BiGaGeTe4 [R3m, no. 160]; rev-vdW-DF2; volume of the unit cell (hexagonal axes): 622.2 Å³; number of atoms in the cell: 21
AgCu4Ir [P3m1, no. 156]; SevenNet-l3i5 (machine-learned potential); volume of the unit cell (6 atoms): 80.98 Å³
AuBr2ClCs [I4/mmm, no. 139]; r²SCAN+rVV10; volume of the unit cell: 637.8 Å³; number of atoms in the cell: 20
vulcanite (CuTe); PBE+D3(BJ); volume of the unit cell (4 atoms): 84.77 Å³
In5La2Te2 [I4/mmm, no. 139]; r²SCAN+rVV10; volume of the unit cell (18 atoms): 536.4 Å³
CoLi2O2 [Ibca, no. 73]; r²SCAN+U; volume of the unit cell (80 atoms): 788.8 Å³; volume per atom: 9.860 Å³
Mo; revPBE; volume of the unit cell: 31.98 Å³; number of atoms in the cell: 2
GeN [Pnnm, no. 58]; HSE06 hybrid DFT; volume of the unit cell (Z = 4): 116.3 Å³
NaCa11Sb6 [P4/nmm]; r²SCAN+rVV10; volume of the unit cell (Z = 2): 1126 Å³
BiSn [I-4m2, no. 119]; DFT (PBEsol); volume of the unit cell (4 atoms): 120.0 Å³
F2Fe [C2/m, no. 12]; DFT-LDA (remark: not the ground state); volume of the unit cell: 200.0 Å³; number of formula units Z: 6
Cs2BrF [P4/nmm]; r²SCAN+rVV10; volume of the unit cell: 298.2 Å³; number of atoms in the cell: 8
AsCd2I [I-42d, no. 122]; r2SCAN meta-GGA; volume of the unit cell (16 atoms): 544.6 Å³; volume per atom: 34.04 Å³
8H-ZnS [P63mc]; Stillinger-Weber (force field); volume of the unit cell (16 atoms): 316.0 Å³
Au4Cu [I4/mmm, no. 139]; DFT-LDA; volume of the unit cell: 155.4 Å³; number of formula units Z: 2; volume per atom: 15.54 Å³
TaNiSi [F-43m]; MACE-MPA-0 (machine-learned potential); volume of the unit cell (12 atoms): 178.9 Å³